Simulation summary

crystal, space group, method, remark, result
hexagonal SrSnO3, P63mc, MACE-MPA-0 (machine-learned potential), -, unit cell volume 173.4 Å³; number of atoms in the cell 10
cubic ZrTi3Ag4In4, P-43m, GGA-PBEsol, -, unit cell volume 249.4 Å³; number of formula units Z 1
trigonal MoSeS, P-3m1, PBE+D3(BJ), -, unit cell volume 110.9 Å³; number of atoms in the cell 6; volume per atom 18.48 Å³
orthorhombic InAl2P2As, Imm2, GGA-PBE, -, unit cell volume (12 atoms) 280.7 Å³; volume per atom 23.39 Å³
hexagonal WP, P63/mmc, MS1, -, unit cell volume (4 atoms) 70.56 Å³; volume per atom 17.64 Å³
(H3O)BeAsO4, P1, r²SCAN, -, unit cell volume (10 atoms) 94.90 Å³
nantokite (CuCl), -, optB86b-vdW, -, unit cell volume 154.6 Å³; number of atoms in the cell 8; volume per atom 19.33 Å³
Co2ZrGe2, I4/mmm, GGA-PBEsol, -, unit cell volume (10 atoms) 142.4 Å³; volume per atom 14.24 Å³
trigonal Co2RhAl3, P-3m1, PW91, -, unit cell volume 74.17 Å³; number of formula units Z 1
rhombohedral K5HF4, R-3m, r²SCAN, -, unit cell volume (hexagonal axes) 580.4 Å³; number of atoms in the cell 30; volume per atom 19.35 Å³
K2HfRuO6, Fm-3m, TPSS, doubtful, unit cell volume (Z = 4) 515.3 Å³
orthorhombic Sc2Ta2GaAs, F222, GGA-PBE, -, unit cell volume (Z = 4) 438.5 Å³